First-principles data

| compound | space group | theory | result |
|---|---|---|---|
| tetragonal CTe₂ | P4₂/mnm | optPBE-vdW | cell volume (Z = 2) 234.4 Å³ |
| trigonal hafnium tungsten nitride HfWN₂ | P3m1 | r2SCAN+SOC | cell volume (4 atoms) 52.38 Å³; volume per atom 13.10 Å³ |
| monoclinic Ag₂Bi₂SeTe₃ | C2/m | MACE-MPA-0 (machine-learned potential) | cell volume (16 atoms) 468.3 Å³; volume per atom 29.27 Å³ |
| MgPb2S2Se | I4/mmm | r²SCAN | cell volume (12 atoms) 298.8 Å³ |
| AlB2-type VB₂ | - | GGA-PBE | cell volume (Z = 1) 23.54 Å³ |
| monoclinic barium aluminum zirconium oxide BaAl₂ZrO₆ | P2₁/m | rigid-ion Morse (force field) | cell volume 266.5 Å³; number of formula units Z 2 |
| tetragonal intermetallic Au₃Ni₅ | I-4m2 | MACE-MPA-0 (machine-learned potential) | cell volume 217.3 Å³; number of formula units Z 2 |
| GdPdAuIn | F-43m | r²SCAN | cell volume (16 atoms) 328.2 Å³; volume per atom 20.51 Å³ |
| orthorhombic potassium niobium fluoride KNbF₆ | Cmcm | GGA-PBE | cell volume 883.2 Å³; number of formula units Z 4 |
| tetragonal chromium niobium oxide CrNb₂O₆ | P4₂/mnm | r2SCAN+U+rVV10 | cell volume (18 atoms) 199.6 Å³; volume per atom 11.09 Å³ |
| trigonal SiSb₄ | P-3m1 | r2SCAN+rVV10 | cell volume (30 atoms) 864.3 Å³ |
| orthorhombic BaAg₂SiO₄ | I222 | r2SCANh | cell volume 234.1 Å³; number of atoms in the cell 16; volume per atom 14.63 Å³ |